{"formula": "Hf3TaC4", "sg": "Cmmm, No. 65", "xc": "r²SCAN", "hafnium 5d density of states at the Fermi energy per eV per hafnium atom": 0.17, "tantalum 5d density of states at the Fermi energy per eV per tantalum atom": 0.29, "carbon 2p density of states at the Fermi energy per eV per carbon atom": 0.14}
{"formula": "Sc6C3S2", "sg": "C2/m, No. 12", "xc": "r²SCAN", "scandium 3d density of states at the Fermi energy per eV per scandium atom": 0.48, "carbon 2p density of states at the Fermi energy per eV per carbon atom": 0.031, "sulfur 3p density of states at the Fermi energy per eV per sulfur atom": 0.026}
{"formula": "MnPd2Au2", "sg": "C2/m, No. 12", "xc": "r²SCAN", "manganese 3d density of states at the Fermi energy per eV per manganese atom": 0.20, "palladium 4d density of states at the Fermi energy per eV per palladium atom": 0.25, "gold 5d density of states at the Fermi energy per eV per gold atom": 0.082}
{"formula": "La2TiRh3P4", "sg": "P-4m2", "xc": "r²SCAN", "lanthanum 5d density of states at the Fermi energy per eV per lanthanum atom": 0.17, "lanthanum 4f density of states at the Fermi energy per eV per lanthanum atom": 0.035, "titanium 3d density of states at the Fermi energy per eV per titanium atom": 0.43, "rhodium 4d density of states at the Fermi energy per eV per rhodium atom": 0.20, "phosphorus 3p density of states at the Fermi energy per eV per phosphorus atom": 0.10}
{"formula": "Ti2Rh3", "sg": "I4/mmm, No. 139", "xc": "r²SCAN", "titanium 3d density of states at the Fermi energy per eV per titanium atom": 0.66, "rhodium 4d density of states at the Fermi energy per eV per rhodium atom": 0.61}
{"formula": "Sr5In2Ga", "sg": "Pbam, No. 55", "xc": "r²SCAN", "strontium 4d density of states at the Fermi energy per eV per strontium atom": 0.38, "indium 5s density of states at the Fermi energy per eV per indium atom": 0.024, "indium 5p density of states at the Fermi energy per eV per indium atom": 0.69, "gallium 4s density of states at the Fermi energy per eV per gallium atom": 0.014, "gallium 4p density of states at the Fermi energy per eV per gallium atom": 0.57}
{"formula": "HoZrSb", "sg": "I4/mmm, No. 139", "xc": "r2SCAN+rVV10", "holmium 5d density of states at the Fermi energy per eV per holmium atom": 1.14, "zirconium 4d density of states at the Fermi energy per eV per zirconium atom": 1.13, "antimony 5s density of states at the Fermi energy per eV per antimony atom": 0.012, "antimony 5p density of states at the Fermi energy per eV per antimony atom": 0.10}
{"formula": "ordered Ba0.5Sr0.5F", "sg": "R-3m, No. 166", "xc": "r²SCAN", "barium 5d density of states at the Fermi energy per eV per barium atom": 0.30, "strontium 4d density of states at the Fermi energy per eV per strontium atom": 0.38, "fluorine 2p density of states at the Fermi energy per eV per fluorine atom": 0.007}